Calculated properties

Compound & Symmetry & Case & Functional & Remark & Result \\
\hline
In$_3$Te$_4$ & R-3m & +1% biaxial strain in the (0001) plane, other dimensions held & r²SCAN+D3(BJ) & - & minimum optical phonon frequency ω$_{min}$ at the Γ point (imaginary modes negative) 11.59 1/cm \\
Sc$_3$Ag$_2$Au & P4/mmm & - & DFT-r2SCAN & - & scandium 3d occupation number per atom 1.9; scandium 3d band centre (filled states only, Fermi level at zero) -2.00 eV; silver 4d occupation number per atom 9.7; silver 4d band centre (filled states only, Fermi level at zero) -5.34 eV; gold 5d occupation number per atom 9.6; gold 5d band centre (filled states only, Fermi level at zero) -5.26 eV \\
C$_{12}$H$_{12}$FeO$_6$ & P2$_1$/c & - & DFT-HSE06 & - & calculated band gap 1.2 eV \\
InVO4 & Cmcm & - & DFT-r2SCAN & - & static dielectric constant ε$_0$ 9 \\
Pb$_4$GeTeS$_4$ & R3m & - & r²SCAN+rVV10 & - & heat of formation -0.5 eV atom⁻¹ \\
C$_5$H$_6$ClN$_3$ & P2$_1$/c & - & r²SCAN+rVV10 shifted to the HSE06 gap & - & RI (long-wavelength limit) 1.84; electronic dielectric constant 3.37; index of refraction at 589 nm 1.89; optical birefringence (λ → ∞) 0.344; Δn at 589 nm 0.393; reciprocal dispersive power 20 \\
Mn$_2$CrF$_6$ & P4$_2$/mnm & - & r²SCAN+U & - & mass per unit volume 3.92 g/cm3 \\
Sc$_3$Cu$_4$Ge$_4$ & Immm & - & DFT-r2SCAN & - & shortest Cu–Ge distance 2.40 Å; shortest Sc–Ge distance 2.83 Å \\
KClO$_4$ (potassium perchlorate) & Pnma & - & DFT-r2SCAN & - & K-projected mean phonon frequency 110 1/cm; Cl-projected mean phonon frequency 651 1/cm; O-projected mean phonon frequency 477 1/cm \\
HgZnTe$_2$ & I-42d & - & r²SCAN+rVV10 & - & mass per unit volume 6.94 g/cm3; energy above the convex hull of competing phases 3 meV per atom; cohesive energy 2.20 eV atom⁻¹ \\
P-3m1 La$_2$O$_3$(0001) with a P6$_4$22 TaSi$_2$(0001) overlayer & - & - & r²SCAN+rVV10 & this method failed a lab check: work of separation & work of interfacial separation 1.62 J/m² \\
CdAl$_4$As$_4$Se & R3m & at 600 K & DFT-r2SCAN & - & median heat-carrier speed in the most thermally conductive direction 1.9 km s⁻¹; median τ of heat-carrying phonons along the κ$_{max}$ direction 14 ps \\
MgSnTeO$_6$ & P321 & at 300 K & DFT-r2SCAN & - & cubic anharmonic force as a percentage of the harmonic force at classical thermal displacements 13; four-phonon share of heat-carrying phonon scattering in per cent 2; wave-like tunneling share of κ$_L$ in percent 4 \\
In$_3$GaP$_3$As & Pm & at 6 GPa & PET-MAD-S 1.6 (machine-learned potential) & - & minimum optical phonon frequency ω$_{min}$ at the Γ point (imaginary modes negative) 51.40 1/cm \\
CaS$_2$O$_7$ (calcium pyrosulfate) & P-1 & - & DFT-r2SCAN & - & electron effective mass 0.68 m_0 \\
CaCu$_2$O$_3$ & Pmmn & - & DFT-r2SCAN & - & density of states effective mass for electrons 15 m_0; effective density of states in the conduction band at room temperature 1.4e+21 per cm³; ΔE to next CB (same spin) 0.00 eV; effective mass of holes 1.2 m_0; DOS effective mass m*$_{DOS}$ (holes) 8.0 m_0; effective DOS N$_v$ (T = 300 K) 5.7e+20 per cm³ \\
La$_7$PCl$_{12}$ & R-3 & - & r²SCAN+rVV10 & - & m$_e$* (∥ ab) 23 m_0; electron effective mass along c 0.43 m_0 \\
Mg$_7$Ti$_9$N$_{16}$ & R-3m & - & DFT-r2SCAN & - & average volume per atom 10 Å³ per atom \\
CaFe2C2 & I4/mmm & - & DFT-PBEsol & - & calculated band gap 0.0 eV \\
Rb$_2$HgSnSe$_4$ & I-42m & on the lattice of K2HgSnSe4 & HLE16 & - & hole effective mass (harmonic mean over directions) 1.132 m_0 \\
Bi$_2$PdZrO$_6$ & C2 & Bi-on-Pd antisite ($\mathrm{Bi_{Pd}}$), in the growth that favours it most & r²SCAN with HSE06 band edges & further charges may be stable & ΔE$_f$(q = +1) with the Fermi energy at the VBM -0.33 eV \\
CuN$_3$ (copper(I) azide) & I4$_1$/amd & (110) face, terminated by N over CuN, from the bulk band edges & r²SCAN+rVV10 & - & E$_{vac}$ − E$_{CBM}$ 3.6 eV \\
YbZr$_4$S$_8$ & R-3m & - & DFT-r2SCAN & - & Im ε$_{inter}$ at ħω = 0.5 eV 10; Im ε$_{inter}$ at ħω = 0.75 eV 11; Im ε$_{inter}$ at ħω = 1 eV 6.2; Im ε$_{inter}$ at ħω = 1.25 eV 2.5; Im ε$_{inter}$ at ħω = 1.5 eV 1.1; Im ε$_{inter}$ at ħω = 2 eV 0.67 \\
BaLaCuCoO$_5$ & P4mm & - & r²SCAN+U & - & shortest Co–O distance 1.77 Å; shortest Cu–O distance 1.98 Å; shortest La–O distance 2.49 Å; shortest Ba–O distance 2.80 Å \\